Computed values

formula  symmetry  functional  remark  result
Ba2TiSnO6  Fm-3m  LDA  -  unit cell volume 517.1 Å³; number of atoms in the cell 40; volume per atom 12.93 Å³
Li5Mg3  Cmmm, no. 65  MEAM (force field)  -  unit cell volume 320.8 Å³; number of atoms in the cell 16
RuV3O8  Cmmm, no. 65  PET-OMat-S (machine-learned potential)  doubtful: it relaxed to a cell whose proportions differ from the given one's by over 8%  unit cell volume 250.5 Å³; number of atoms in the cell 24
Hf4C3N  Pm-3m, no. 221  GGA-PBEsol  -  unit cell volume (8 atoms) 95.90 Å³
ScOBr  Pmmn  rVV10  -  unit cell volume (6 atoms) 123.0 Å³
tetragonal neodymium vanadate  -  LDA  -  unit cell volume (24 atoms) 334.6 Å³; volume per atom 13.94 Å³
CsRbBr2F2  I4mm, no. 107  r²SCAN  -  unit cell volume 347.5 Å³; number of formula units Z 2
Nb2Mn3Al  P6_3/mmc, no. 194  r²SCAN  -  unit cell volume 177.4 Å³; number of formula units Z 2; volume per atom 14.78 Å³
RuPd  Pm-3m, no. 221  r²SCAN  -  unit cell volume 28.89 Å³; number of atoms in the cell 2; volume per atom 14.45 Å³
tantala  Pmmn, no. 59  SevenNet-0 (machine-learned potential)  -  unit cell volume 198.2 Å³; number of formula units Z 2
Mg2Cd3S2Se3  Cm, no. 8  MACE-MPA-0+D3(BJ) (machine-learned potential)  -  unit cell volume 524.3 Å³; number of atoms in the cell 20
Fe11Co7Al2  P4/mmm  r²SCAN  -  unit cell volume (Z = 1) 230.0 Å³
vanadium ditelluride  R3m, no. 160  r²SCAN+D3(BJ)  -  unit cell volume (hexagonal axes, Z = 3) 231.8 Å³
MgAg3  Cmmm  PET-OMAD-S (machine-learned potential)  -  unit cell volume (8 atoms) 136.6 Å³
CaInI3  R3m, no. 160  rVV10  -  unit cell volume (hexagonal axes, Z = 3) 694.4 Å³
Li3SrOsN3  R-3, no. 148  r²SCAN  -  unit cell volume (hexagonal axes, 48 atoms) 584.6 Å³
Sr3MnBi2O9  P-3m1, no. 164  GGA-PBEsol  -  unit cell volume 209.5 Å³; number of atoms in the cell 15
NiFe2AsTe2  Cmcm  r²SCAN  -  unit cell volume (Z = 4) 482.2 Å³
Rh3CuB2  C2/m  r²SCAN  -  unit cell volume (Z = 4) 262.8 Å³
rhombohedral BTO  R3m, no. 160  LAK  -  unit cell volume (hexagonal axes, 15 atoms) 202.8 Å³; volume per atom 13.52 Å³
AuSbTe  C2/c, no. 15  PET-OMat-S (machine-learned potential)  -  unit cell volume (24 atoms) 660.2 Å³
Cs4HfSe4  I-42m  r²SCAN+rVV10  -  unit cell volume (Z = 2) 750.6 Å³
In3GaSe2Te2  P3m1  PBE+D3(BJ)  -  unit cell volume 250.2 Å³; number of formula units Z 1
ZnLi3  Pm-3m, no. 221  rMS-RPBEl  -  unit cell volume (4 atoms) 69.70 Å³
SnSi3Ge4  P3m1  LDA  -  unit cell volume 179.1 Å³; number of formula units Z 1; volume per atom 22.38 Å³
Cd4S3Te  Cmmm, no. 65  r²SCAN  -  unit cell volume 355.7 Å³; number of formula units Z 2
antifluorite rubidium monoxide  -  AM05  -  unit cell volume (Z = 4) 311.0 Å³
MoTi3C2Si2  Pmm2, no. 25  r²SCAN  -  unit cell volume (Z = 1) 108.1 Å³
CaCu5  F-43m, no. 216  PET-OMat-S (machine-learned potential)  -  unit cell volume 350.5 Å³; number of formula units Z 4
ScPtAs  F-43m, no. 216  SCAN  -  unit cell volume 225.1 Å³; number of formula units Z 4
MgBeZn2S4  I-42m, no. 121  r²SCAN  -  unit cell volume (16 atoms) 301.3 Å³
Na2ScH5  P4/mmm, no. 123  LDA  -  unit cell volume (Z = 1) 119.3 Å³